Computed values

Within r2SCAN+rVV10, Sc4Te3Se (Cmmm) is found to have a conventional cell volume of 382.9 Å³ and a number of formula units Z of 2. CsK2MnO4 (I-42m) was studied in r2SCAN, where its cell volume V equals 316.9 Å³, its number of atoms in the cell equals 16 and its volume per atom equals 19.81 Å³.